- MgCd₂ZnS₃O [Pm]: r²SCAN cell volume (8 atoms) 163.9 Å³, volume per atom 20.49 Å³
- Pb₄CdTe₅ [I4/m]: DFT-LDA cell volume V (20 atoms) 619.5 Å³
- BaSrTe₂ [R3̄m]: PET-OMat-S (machine-learned potential) volume of the unit cell (hexagonal axes) 494.6 Å³, number of formula units Z 3, volume per atom 41.21 Å³
- BaMgPtAl [R3m]: r²SCAN volume of the conventional unit cell (hexagonal axes, 12 atoms) 321.8 Å³
- GdMgPd₂ [Fm3̄m]: GGA-PBE cell volume (Z = 4) 315.8 Å³
- Ag₂Te₃ [Immm]: PET-OMAD-S (machine-learned potential) cell volume 277.0 Å³, number of atoms in the cell 10
- NbSn2 [Fddd]: r²SCAN unit cell volume (Z = 16) 1082 Å³
- Rb₂MgGeBr₆ [P3̄m1]: r2SCAN+rVV10 unit cell volume (10 atoms) 316.4 Å³
- Ca₆LaZn₂ [C2/m]: r²SCAN volume of the unit cell (18 atoms) 620.1 Å³
- Mo₆AlSi [Pm3̄]: HSE volume of the conventional unit cell (Z = 1) 116.9 Å³, volume per atom 14.61 Å³
- CsRbMgSn [Amm2]: r²SCAN cell volume 733.9 Å³, number of formula units Z 4
- Ni₁₃Ga₉ [C2/m]: r²SCAN unit cell volume 525.8 Å³, number of atoms in the cell 44, volume per atom 11.95 Å³